Computed values

r2SCAN with spin–orbit coupling run on NaBeB3O6 in Pna21, holes (remark: The holes are so heavy that they may hop rather than move in bands, which the calculation assumes) finished: maximum PF/τ at 300 K = 6.7 ×10¹⁰ W/(m K² s), maximum PF/τ at 600 K = 6.1 ×10¹⁰ W/(m K² s), maximum PF/τ at 900 K = 5.8 ×10¹⁰ W/(m K² s)
DFT-r2SCAN run on tetragonal Co1 Ni1 Ti2 in P4/mmm, no. 123 finished: ⟨V_Bader⟩(Ti) = 10.0 Å³, ⟨V_Bader⟩(Co) = 16.6 Å³, ⟨V_Bader⟩(Ni) = 16.8 Å³
DFT-r2SCAN run on hexagonal Al3 Mn1 Sc3 Sn2 in P-62m, no. 189 finished: DOS(E_F) = 0.53 per eV per atom
PET-OMAD-S (machine-learned potential) run on cubic Ag1 Al1 La1 Y1 in F-43m, no. 216 finished: longitudinal sound speed in the polycrystalline material = 3.671 km/s, shear sound speed (polycrystalline) = 1.707 km/s, elastic Debye temperature θ_D = 195.9 K
DFT-r2SCAN run on orthorhombic B6 Nb3 Ta2 in Cmmm, no. 65 finished: reflectance at a wavelength of 450 nm = 47 %, reflectance at a wavelength of 550 nm = 52 %, reflectance at a wavelength of 633 nm = 54 %, reflectance at a wavelength of 650 nm = 55 %
DFT-r2SCAN run on PdIn2 in Fm-3m finished: plasma frequency = 8.23 eV, root mean square (RMS) electron velocity on the Fermi surface = 12.4 ×10⁵ m/s, ρ_0 × λ = 9.16 ×10⁻¹⁶ Ω m²
r2SCAN with spin–orbit coupling run on Ba2ZrTaS6 in P21/c (remark: The undoped crystal's own electrons and holes change the coefficient by 10 μV/K or more up to 10²¹ per cm³ at 300 K, up to 10²¹ at 600 K and up to 10²¹ at 900 K, and the second set's often at heavier doping and lower temperature too. Those values, of which some even have their sign reversed, hang on the overlap, and on giving electrons and holes the same relaxation time. r2SCAN can close a real gap. HSE06 gives these bands no gap) finished: intrinsic Seebeck coefficient at 300 K with DOS scattering = -4 uV/K, intrinsic Seebeck coefficient at 600 K with DOS scattering = -8 uV/K, intrinsic Seebeck coefficient at 900 K with DOS scattering = -11 uV/K
DFT-r2SCAN run on cubic Ac1 F6 In1 in Fm-3m, no. 225 finished: electron density-of-states effective mass = 0.62 m_0, effective density of states at the conduction band edge at 300 K = 1.2e+19 per cm³, energy offset of the second conduction band from the first = 3.06 eV, m_h = 1.5 m_0, DOS effective mass m*_DOS (holes) = 11 m_0, effective DOS N_v (T = 300 K) = 9.7e+20 per cm³
RPA run on B1 AgCl, based on the r2SCAN crystal structure finished: formation energy from the elements = -0.6 eV per atom [observed: formation enthalpy = -30.36 kcal/mol (298.15 K)]
r2SCAN+U run on monoclinic Ce1 O3 V1 in P2_1/c, no. 14 finished: rms displacement u_rms of Ce along [100] at T = 298 K = 0.068 angstrom, root-mean-square displacement of cerium atoms along b at 298 K = 0.072 angstrom, rms vibrational amplitude of cerium in the c direction at 298 K = 0.070 angstrom, rms displacement u_rms of V along [100] at T = 298 K = 0.057 angstrom, root-mean-square displacement of vanadium atoms along b at 298 K = 0.057 angstrom, rms vibrational amplitude of vanadium in the c direction at 298 K = 0.057 angstrom
MACE-MPA-0 (machine-learned potential) run on tetragonal Al1 Ni3 S4 in I-42m, no. 121 finished: elastic stiffness coefficient c44 = 31.39 GPa, Poisson's ratio from the Hill-averaged bulk and shear moduli = 0.388, longitudinal sound speed in the polycrystalline material = 5.293 km/s, shear sound speed (polycrystalline) = 2.267 km/s, elastic Debye temperature θ_D = 296.5 K
mBEEF run on ZrTiN2 in Cm (remark: doubtful: it includes the strain energy of another functional's geometry) finished: formation energy from the elements = -1.8 eV per atom
DFT-r2SCAN run on orthorhombic Al1 Rh5 Ta2 in Pbam, no. 55 finished: ⟨V_Bader⟩(Ta) = 12.4 Å³, ⟨V_Bader⟩(Rh) = 17.2 Å³, ⟨V_Bader⟩(Al) = 5.4 Å³
DFT-HSE06 run on monoclinic Mn1 O12 V4 in C2, no. 5 finished: maximum magnitude of the atomic-sphere moment μ(Mn) = 2.54 μB
BEEF-vdW run on CaFe4Sb12 in Im-3 finished: formation energy from the elements = -0.1 eV per atom
r2SCAN+rVV10 run on tetragonal Ag1 Au1 Br2 Cs4 in I4/mmm, no. 139 finished: m_e* = 0.49 m_0
DFT-r2SCAN run on triclinic Cu1 O8 W2 Y1 in P-1, no. 2 finished: formation energy from the elements = -2.5 eV per atom
DFT-r2SCAN run on monoclinic Al6 Fe2 Li1 Pd3 in C2/m, no. 12 finished: cell volume per atom = 14 Å3/atom
r2SCAN+rVV10 run on orthorhombic Ge1 O4 Ti1 in Cmmm, no. 65 finished: modulus of rigidity = 133 GPa, E = 339 GPa
DFT-PBEsol run on orthorhombic Hg1 Mg2 Te4 Zn1 in Pmm2, no. 25 finished: hole eff. mass (directional harmonic avg.) = 0.247 m_0, Hill-averaged shear modulus G_H = 14.19 GPa, aggregate Young's modulus Y (VRH) = 38.10 GPa, Poisson's ratio from the Hill-averaged bulk and shear moduli = 0.343, longitudinal sound speed in the polycrystalline material = 3.337 km/s
DFT-r2SCAN run on hexagonal Ca2 Ga6 La1 in P6/mmm, no. 191 finished: ⟨V_Bader⟩(Ca) = 15.3 Å³, ⟨V_Bader⟩(La) = 24.3 Å³, ⟨V_Bader⟩(Ga) = 25.8 Å³
DFT-r2SCAN run on triclinic Cd1 Te2 Zn1 in P1, no. 1, substitutional copper impurity at the zinc site (Cu_Zn) (site 1 of 3), 1-in-6 replacement finished: lattice parameter a = 4.415 angstrom, cell parameter along the b axis = 7.362 angstrom, lattice constant c = 11.80 angstrom, mean distance between the dopant and its 4 nearest neighbours = 2.588 angstrom, lattice volume change on a per-atom basis = -1.276 %
r2SCAN+U run on hexagonal Fe1 O4 P1 in P6_3mc, no. 186 finished: effective mass of holes in the a–b plane = 5.0 m_0, m_h* along c = 6.8 m_0
DFT-r2SCAN run on monoclinic Co3 Sc1 Zn9 in C2/m, no. 12 finished: elastic constant C11 = 208 GPa, elastic constant C12 = 70.3 GPa, elastic constant C13 = 66.6 GPa, elastic constant C22 = 156 GPa, elastic constant C23 = 113 GPa, elastic constant C33 = 146 GPa
DFT-r2SCAN run on hexagonal Bi1 Ti5 in P-62m, no. 189 finished: CIE L* = 80, CIE a* = -1, color parameter b* = 1, C* (CIELAB color) = 1
DFT-PBEsol run on orthorhombic Al5 Cu6 Ta1 in Cmmm, no. 65 (remark: without LO-TO splitting) finished: top zone-centre optical mode = 370 cm^-1
DFT-r2SCAN run on tetragonal Ga3 Rb2 in I4/mmm, no. 139 finished: electron density-of-states effective mass = 0.78 m_0, effective density of states at the conduction band edge at 300 K = 1.7e+19 per cm³, energy offset of the second conduction band from the first = 0.26 eV, m_h = 0.85 m_0, DOS effective mass m*_DOS (holes) = 1.9 m_0, effective DOS N_v (T = 300 K) = 6.5e+19 per cm³
DFT-r2SCAN run on rhombohedral Ir2 Sc4 Zn1 in R-3m, no. 166 finished: bulk modulus = 118 GPa
HSE06 with spin–orbit coupling run on rhombohedral K1 O3 Pd2 in R-3m, no. 166, p-type carriers finished: maximum PF/τ at 300 K = 6.8 ×10¹⁰ W/(m K² s), maximum PF/τ at 600 K = 13 ×10¹⁰ W/(m K² s), maximum PF/τ at 900 K = 23 ×10¹⁰ W/(m K² s)
r2SCAN+rVV10 run on film of Cr (110) [Im-3m] on ZrO2 (100) [P4_2/nmc] (remark: this method failed a lab check: work of separation) finished: work of separation = 1.76 J/m²
r2SCAN+rVV10 run on monoclinic C8H13I2NO in P2_1, no. 4 finished: formation energy from the elements = -0.2 eV per atom
DFT-r2SCAN run on tetragonal Ag8 Al8 Ge1 Mg15 Te32 in I-4, no. 82 finished: total magnetic moment per atom = 0.0 μ_B/atom